Calculated properties

KPb2(CO3)2F [P63/mmc] | r2SCAN+rVV10 and r2SCAN | electron Frohlich coupling 3.70 | electron polaron binding 143 meV | electron polaron mass 1.4 m_e | hole Frohlich coupling 5.37 | hole polaron binding 211 meV | mean longitudinal polar phonon 36 meV
CaY2O4 [Cmcm] | r²SCAN | electron Frohlich coupling 3.34 | electron polaron binding 201 meV | electron polaron mass 1.8 m_e | hole Frohlich coupling 5.66 | mean longitudinal polar phonon 58 meV
double perovskite NaLa2TaO6 | r²SCAN | electron Frohlich coupling 5.35 | electron polaron binding 368 meV | mean longitudinal polar phonon 64 meV
CsCu3S2 [No. 164] | r2SCAN+rVV10 and r2SCAN | electron Frohlich coupling 1.13 | electron polaron binding 16 meV | electron polaron mass 0.55 m_e | hole Frohlich coupling 1.47 | hole polaron binding 21 meV | hole polaron mass 1.1 m_e
CaMg2MoN4 [No. 31] | r²SCAN | electron Frohlich coupling 2.34 | electron polaron binding 184 meV | hole Frohlich coupling 2.90 | hole polaron binding 230 meV | mean longitudinal polar phonon 76 meV
Zn3Al2S6 [R3] | r²SCAN | electron Frohlich coupling 0.714 | electron polaron binding 30 meV | electron polaron mass 0.28 m_e | hole Frohlich coupling 2.06 | hole polaron binding 89 meV | hole polaron mass 2.8 m_e
Ga3AlN4 [Cm] | r²SCAN | electron Frohlich coupling 0.515 | electron polaron binding 50 meV | electron polaron mass 0.25 m_e | hole Frohlich coupling 1.37 | hole polaron binding 134 meV | hole polaron mass 2.3 m_e
Zn4In2O7 [P63/mmc] | r²SCAN | electron Frohlich coupling 1.10 | electron polaron binding 59 meV | electron polaron mass 0.25 m_e | hole Frohlich coupling 5.24 | hole polaron binding 295 meV | mean longitudinal polar phonon 53 meV
Cd2Si2AsP3 [No. 5] | r²SCAN | electron Frohlich coupling 0.238 | electron polaron binding 8.9 meV | electron polaron mass 0.36 m_e | hole Frohlich coupling 0.228 | hole polaron binding 8.4 meV | hole polaron mass 0.30 m_e
NaCdSbS3 [C2/c] | r²SCAN | electron Frohlich coupling 1.39 | electron polaron binding 40 meV | electron polaron mass 0.64 m_e | hole Frohlich coupling 2.28 | hole polaron binding 66 meV | hole polaron mass 2.1 m_e
wurtzite-derived Zn2PN3 | r²SCAN | electron Frohlich coupling 0.783 | electron polaron binding 66 meV | electron polaron mass 0.38 m_e | hole Frohlich coupling 1.32 | hole polaron binding 112 meV | hole polaron mass 1.1 m_e
TlClO4 [Pnma] | r²SCAN | electron Frohlich coupling 6.52 | hole Frohlich coupling 12.2 | mean longitudinal polar phonon 20 meV
Tl4O3 [No. 11] | r2SCAN+rVV10 and r2SCAN | electron Frohlich coupling 1.05 | electron polaron binding 33 meV | electron polaron mass 0.33 m_e | hole Frohlich coupling 1.70 | hole polaron binding 54 meV | hole polaron mass 0.98 m_e
Zn4P6N12Te [I-43m] | r²SCAN | electron Frohlich coupling 1.51 | electron polaron binding 130 meV | electron polaron mass 1.5 m_e | mean longitudinal polar phonon 84 meV
defect chalcopyrite ZnGa2S4 [No. 82] | r²SCAN | electron Frohlich coupling 0.606 | electron polaron binding 24 meV | electron polaron mass 0.28 m_e | hole Frohlich coupling 1.27 | hole polaron binding 52 meV
ordered RuAs0.5P1.5 [No. 6] | r²SCAN | electron Frohlich coupling 0.332 | electron polaron binding 15 meV | electron polaron mass 0.75 m_e | hole Frohlich coupling 0.214 | hole polaron binding 9.4 meV | hole polaron mass 0.31 m_e
CsIO3 [No. 31] | r²SCAN | electron Frohlich coupling 3.08 | electron polaron binding 93 meV | electron polaron mass 1.3 m_e | hole Frohlich coupling 3.73 | hole polaron binding 114 meV | hole polaron mass 2.3 m_e
In2(CN2)3 [No. 167] | r²SCAN | electron Frohlich coupling 2.40 | electron polaron binding 134 meV | electron polaron mass 1.3 m_e | hole Frohlich coupling 5.45 | hole polaron binding 320 meV | mean longitudinal polar phonon 55 meV
ordered Sr0.625Ca0.375Te [No. 166] | r2SCAN+rVV10 and r2SCAN | electron Frohlich coupling 1.29 | electron polaron binding 30 meV | electron polaron mass 0.47 m_e | hole Frohlich coupling 1.48 | hole polaron binding 35 meV | hole polaron mass 0.75 m_e
AgMg2AlS4 [No. 121] | r²SCAN | electron Frohlich coupling 0.685 | electron polaron binding 34 meV | electron polaron mass 0.30 m_e | hole Frohlich coupling 1.92 | hole polaron binding 98 meV | hole polaron mass 2.9 m_e
CaMgGe2O6 [C2/c] | r²SCAN | electron Frohlich coupling 1.92 | electron polaron binding 131 meV | electron polaron mass 0.59 m_e | hole Frohlich coupling 5.08 | hole polaron binding 370 meV | mean longitudinal polar phonon 67 meV
Ca3Ag2F8 [P2/m] | r²SCAN | electron Frohlich coupling 5.69 | hole Frohlich coupling 21.2 | mean longitudinal polar phonon 41 meV
cubic Na3SbSe4 | r2SCAN+rVV10 and r2SCAN | electron Frohlich coupling 2.16 | electron polaron binding 42 meV | electron polaron mass 0.82 m_e | hole Frohlich coupling 2.88 | hole polaron binding 56 meV | hole polaron mass 2.2 m_e
Sr2LaTaN4 [No. 31] | r²SCAN | electron Frohlich coupling 1.87 | electron polaron binding 106 meV | electron polaron mass 1.5 m_e | mean longitudinal polar phonon 55 meV
Th(TeO3)2 [P21/c] | r²SCAN | electron Frohlich coupling 3.77 | electron polaron binding 211 meV | mean longitudinal polar phonon 53 meV
Ba2CaB6O12 [No. 148] | r²SCAN | electron Frohlich coupling 3.05 | electron polaron binding 160 meV | electron polaron mass 1.1 m_e | hole Frohlich coupling 7.97 | mean longitudinal polar phonon 50 meV
FeTiTe [No. 216] | r²SCAN | electron Frohlich coupling 0.349 | electron polaron binding 16 meV | electron polaron mass 0.75 m_e | hole Frohlich coupling 0.451 | hole polaron binding 20 meV | hole polaron mass 1.3 m_e
BaSe2 [C2/c] | r2SCAN+rVV10 and r2SCAN | electron Frohlich coupling 1.18 | electron polaron binding 20 meV | electron polaron mass 0.33 m_e | hole Frohlich coupling 2.77 | hole polaron binding 47 meV | hole polaron mass 2.9 m_e
KBi2CuS4 [No. 36] | r²SCAN | electron Frohlich coupling 1.34 | electron polaron binding 35 meV | electron polaron mass 0.49 m_e
La2O2(O2) [Amm2] | r²SCAN | electron Frohlich coupling 2.61 | electron polaron binding 155 meV | electron polaron mass 1.4 m_e | hole Frohlich coupling 3.47 | hole polaron binding 209 meV | hole polaron mass 3.2 m_e
FeSi2 [Cmce] | r²SCAN | electron Frohlich coupling 0.817 | electron polaron binding 47 meV | electron polaron mass 4.3 m_e | hole Frohlich coupling 0.180 | hole polaron binding 10 meV | hole polaron mass 0.29 m_e
Hf2Se3S [P-3m1] | r2SCAN+rVV10 and r2SCAN | electron Frohlich coupling 1.26 | electron polaron binding 33 meV | electron polaron mass 0.71 m_e | mean longitudinal polar phonon 26 meV